DFT results

kagome FeSn (P6/mmm), dilute Si dopant
functional: r2SCAN
remark: it replaces Sn; with a chemical potential of 0.0 eV for the replaced atom
enthalpy of dissolution of the solute from its elemental form: 0.17 eV

hafnium copper silicide (Hf₃Cu₄Si₂) (P6̄2m), dilute B(Si) center
functional: r2SCAN
remark: with a chemical potential of -1.57 eV for the replaced atom
enthalpy of dissolution of the solute from its elemental form: -0.69 eV

SrSn3 (R-3m), dilute Mn solute
functional: r2SCAN
remark: it replaces Sn; with a chemical potential of 0.0 eV for the replaced atom
enthalpy of dissolution of the solute from its elemental form: 0.67 eV

chromium nickel phosphide (CrNiP) (Pnma), dilute Mn dopant
functional: r2SCAN
remark: it replaces Cr; with a chemical potential of -0.87 eV for the replaced atom
enthalpy of dissolution of the solute from its elemental form: -0.99 eV

scandium manganese germanide (ScMnGe) (P6̄2m), dilute V dopant
functional: r2SCAN
remark: it replaces Sc; with a chemical potential of -1.67 eV for the replaced atom
enthalpy of dissolution of the solute from its elemental form: -0.45 eV

L12 Mn3Ge (Pm-3m), dilute Sb solute
functional: r2SCAN
remark: it replaces Ge; with a chemical potential of -0.48 eV for the replaced atom
enthalpy of dissolution of the solute from its elemental form: -0.02 eV

Ti8ON7 (Fm-3m), dilute Mo solute
functional: r2SCAN
remark: it replaces Ti; with a chemical potential of -1.0 eV for the replaced atom
enthalpy of dissolution of the solute from its elemental form: 2.22 eV

niobium arsenide (NbAs) (I4₁md), dilute Cu dopant
functional: r2SCAN
remark: it replaces Nb; with a chemical potential of -1.35 eV for the replaced atom
enthalpy of dissolution of the solute from its elemental form: 2.15 eV

AgAu₂ intermetallic (Immm), dilute Sn dopant
functional: r2SCAN
remark: it replaces Ag; with a chemical potential of -0.12 eV for the replaced atom
enthalpy of dissolution of the solute from its elemental form: 0.16 eV

FeNi3 (I4/mmm), dilute S solute
functional: r2SCAN
remark: it replaces Ni; with a chemical potential of -0.05 eV for the replaced atom
enthalpy of dissolution of the solute from its elemental form: 0.57 eV

C49 Si₂Ti (Cmcm), dilute Sr dopant
functional: r2SCAN
remark: it replaces Ti; with a chemical potential of -1.64 eV for the replaced atom
enthalpy of dissolution of the solute from its elemental form: 2.75 eV

tantalum sulfide (Ta₃S₂) (Aem2), dilute B(S) center
functional: r2SCAN
remark: with a chemical potential of -2.18 eV for the replaced atom
enthalpy of dissolution of the solute from its elemental form: 1.89 eV